We ran MACE-MPA-0 (machine-learned potential) on Al2BiSbO8 in Immm and found that its formation energy from the elements is -2.04 eV/atom.
We ran DFT (r2SCAN) on B₄MnTaW₂ in Pmm2, #25 and found that its formation energy from the elements is -0.52 eV/atom.
We ran DFT (r2SCAN) on AuRh₄Sc₅ in P4/mmm, #123 and found that its formation energy from the elements is -1.02 eV/atom.
We ran WC on MgGa2Se4 in I-4 and found that its formation energy from the elements is -0.79 eV/atom.
When aragonite calcium carbonate is calculated with r²SCAN+D3, the formation energy from the elements is -2.47 eV/atom. In experiments on it, the formation enthalpy is -2.502 eV/atom (BaCO3 type, 298 K).
We ran hybrid DFT (HSE06) on MoN₂W in P6̄m2, #187 and found that its formation energy from the elements is -0.15 eV/atom.
We ran DFT (r2SCAN) on Fe₃Ir₅ in Cmmm, #65 and found that its formation energy from the elements is -0.12 eV/atom.
We ran DFT (PBEsol) on InAlGa2N3As in Pm and found that its formation energy from the elements is -0.37 eV/atom.
We ran r²SCAN+rVV10 on AsLa₄RhTe₂ in P2/m, #10 and found that its formation energy from the elements is -1.54 eV/atom.
We ran DFT (PBEsol) on Bi₄Se₈Si in F4̄3m, #216 and found that its formation energy from the elements is -0.33 eV/atom.
When C₃Sn₇ in Cm, #8 is calculated with PET-OMAD-S (machine-learned potential), the formation energy from the elements is 0.59 eV/atom.
We ran hybrid DFT (HSE06) on N₂PoZr₂ in P6₃/mmc, #194 and found that its formation energy from the elements is -1.44 eV/atom.